Compound; Symmetry; Theory; Result
SrIrAuGa₂; No. 129; r²SCAN; "EFG tensor eigenvalue Vzz for Sr 1.71 ×10²¹ V/m²; EFG asymmetry (Sr) 0.00; magnitude of the Sr quadrupole coupling constant 12.6 MHz; highest zero-field quadrupole resonance frequency of the Sr nuclei 2.11 MHz"
Sc₂Rh₅Sn; No. 55; r²SCAN; "EFG tensor eigenvalue Vzz for Sc -0.54 ×10²¹ V/m²; EFG asymmetry (Sc) 0.09; magnitude of the Sc quadrupole coupling constant 2.88 MHz; highest zero-field quadrupole resonance frequency of the Sc nuclei 0.616 MHz; EFG tensor eigenvalue Vzz for Sn -5.07 ×10²¹ V/m²; EFG asymmetry (Sn) 0.72"
La₂Y₂CBi₂; No. 139; r²SCAN+rVV10; "EFG tensor eigenvalue Vzz for La -12.8 ×10²¹ V/m²; EFG asymmetry (La) 0.00; magnitude of the La quadrupole coupling constant 63.9 MHz; highest zero-field quadrupole resonance frequency of the La nuclei 13.7 MHz; EFG tensor eigenvalue Vzz for Y -23.8 ×10²¹ V/m²; EFG asymmetry (Y) 0.08"
buckhornite (Pb₂BiAuTe₂S₃); -; r²SCAN+rVV10; "EFG tensor eigenvalue Vzz for Te -51.0 ×10²¹ V/m²; EFG asymmetry (Te) 0.20"
Li₂MnGeCl₆; No. 146; r²SCAN+U; "EFG tensor eigenvalue Vzz for Mn 0.24 ×10²¹ V/m²; EFG asymmetry (Mn) 0.00; magnitude of the Mn quadrupole coupling constant 1.95 MHz; highest zero-field quadrupole resonance frequency of the Mn nuclei 0.585 MHz; EFG tensor eigenvalue Vzz for Ge 0.37 ×10²¹ V/m²; EFG asymmetry (Ge) 0.09"
EuBiO₂(NO₃); No. 8; r²SCAN; "EFG tensor eigenvalue Vzz for Bi -38.5 ×10²¹ V/m²; EFG asymmetry (Bi) 0.27; magnitude of the Bi quadrupole coupling constant 393 MHz; highest zero-field quadrupole resonance frequency of the Bi nuclei 65.0 MHz"
MgHf₂Pt₂; No. 127; r²SCAN; "EFG tensor eigenvalue Vzz for Mg 1.41 ×10²¹ V/m²; EFG asymmetry (Mg) 0.00; magnitude of the Mg quadrupole coupling constant 6.79 MHz; highest zero-field quadrupole resonance frequency of the Mg nuclei 2.04 MHz"
Ta₁₄NbW; No. 65; r²SCAN; "EFG tensor eigenvalue Vzz for Nb 1.71 ×10²¹ V/m²; EFG asymmetry (Nb) 0.12; magnitude of the Nb quadrupole coupling constant 13.2 MHz; highest zero-field quadrupole resonance frequency of the Nb nuclei 2.20 MHz; EFG tensor eigenvalue Vzz for W -2.95 ×10²¹ V/m²; EFG asymmetry (W) 0.03"
Cs2Hg3Br8; C2/m; r²SCAN+rVV10; "EFG tensor eigenvalue Vzz for Cs 2.03 ×10²¹ V/m²; EFG asymmetry (Cs) 0.29; magnitude of the Cs quadrupole coupling constant 0.168 MHz; highest zero-field quadrupole resonance frequency of the Cs nuclei 0.036 MHz"
Ce(CO3)2; I-42d; r²SCAN; "EFG tensor eigenvalue Vzz for Ce -19.9 ×10²¹ V/m²; EFG asymmetry (Ce) 0.00; EFG tensor eigenvalue Vzz for C 2.65 ×10²¹ V/m²; EFG asymmetry (C) 0.10"
SrZr₄(AsO₄)₆; No. 148; r²SCAN; "EFG tensor eigenvalue Vzz for Sr -12.0 ×10²¹ V/m²; EFG asymmetry (Sr) 0.00; magnitude of the Sr quadrupole coupling constant 88.8 MHz; highest zero-field quadrupole resonance frequency of the Sr nuclei 14.8 MHz; EFG tensor eigenvalue Vzz for As -2.01 ×10²¹ V/m²; EFG asymmetry (As) 0.70"
SrSnSi; C2/m; r²SCAN; "EFG tensor eigenvalue Vzz for Si -2.75 ×10²¹ V/m²; EFG asymmetry (Si) 0.31"